Calculated properties

KHgCdGaPo<sub>4</sub> (I-4, No. 82) was studied in HSE06+D3, where its E<sub>form</sub> equals -0.29 eV/atom. Y<sub>2</sub>RuPdAl<sub>4</sub> (Amm2, No. 38) was studied in r2SCAN, where its lightness (L*) equals 77, its a* coordinate in CIELAB color space equals 2, its colour coordinate b* equals 4 and its C* value in CIELAB color space equals 5. Within r²SCAN+U, ZnCr<sub>2</sub>SnO<sub>6</sub> (R3, No. 146) is found to have a Curie temp. of 34 K, a mean-field ordering temperature of 51 K, a Curie-Weiss temperature θ<sub>CW</sub> of 51 K, a bandwidth of the spin-wave dispersion of 20 meV, a D<sub>sw</sub> of 17 meV Å² and an A<sub>exch</sub> of 0.39 pJ/m. A Si-on-Al antisite in Mg<sub>3</sub>Al<sub>2</sub>Si<sub>3</sub>O<sub>12</sub> garnet (optimal growth conditions for forming the defect) was studied in r²SCAN with HSE06 band edges (remark: further charges may be stable), where its defect formation energy at the valence band maximum (q = +1) equals -3.48 eV. Within r2SCAN, AlB2-type HoB<sub>2</sub> is found to have a plasma frequency of 5.4 eV, a r.m.s. band velocity at the Fermi level of 0.69 ×10⁶ m/s, a ħω_ln of 34 meV, a root-mean-square phonon energy ħω_2 weighted by electron–phonon coupling of 49 meV, a λ⟨ω²⟩ of 1000 meV² and a λ-weighted median phonon energy of 52 meV. Within HSE06+D3, Pb<sub>2</sub>SnO<sub>4</sub> (Pbam, No. 55) is found to have a net magnetization of 0.00 μB per atom. A Si-on-As substitution (site 2 of 6) in In<sub>6</sub>AlAs<sub>6</sub>Sb (Cm, No. 8) (1 in every 18 substituted) was studied in MACE-MPA-0 (machine-learned potential), where its ΔE<sub>sub</sub> equals 1.24 eV. Within r²SCAN+rVV10, Nb2VS6 (C2/m) is found to have a modulus of the vanadium nuclear quadrupole coupling e²Qq/h of 3.81 MHz and a position of the highest-frequency peak in the vanadium NQR spectrum of 0.813 MHz. Within HSE06, a Rh-on-La substitution in La–O glass (40 at.% La and 60 at.% O) (avg. over sites) (remark: this method failed its lab check; a learned potential made the glass) is found to have a defect U_eff, charge state 0 of 0.71 eV and a defect U_eff, charge state -1 of 0.80 eV. Cl substituting for S in RhSbS (P213) (12.5% Cl) was studied in MVS, where its calculated width of the largest electronic gap close to E<sub>F</sub> equals 0.928 eV and its calculated gap between the highest occupied and lowest unoccupied levels equals 0.000 eV. ZrNi<sub>4</sub>Pt (F-43m, No. 216) was studied in r2SCAN, where its bulk modulus B<sub>0</sub> equals 217 GPa. Within r²SCAN+rVV10, Rb2LiVSe4 (Fddd) is found to have an electron DOS effective mass of 1.9 m_0, an effective density of states for electrons at T = 300 K of 6.8e+19 cm^-3, a spacing of the two lowest CBs of 0.03 eV, an effective mass (holes) of 1.6 m_0, a hole density-of-states effective mass of 3.0 m_0 and a VB effective density of states at 300 K of 1.3e+20 cm^-3.